DFT results

- tetragonal MgF₂(100)/hexagonal Ti(101̄0): r²SCAN+rVV10 (remark: an idealized interface; this method failed its lab check) inverse interface capacitance with frozen ions 0.1 m²/F, added equivalent oxide thickness with frozen ions 0.0 Å
- epitaxial HfO₂/Si(001), with 2 added O atoms: r²SCAN+rVV10 (remark: an idealized interface; not checked against measurements) inverse interface capacitance with frozen ions 6.4 m²/F, added equivalent oxide thickness with frozen ions 2.2 Å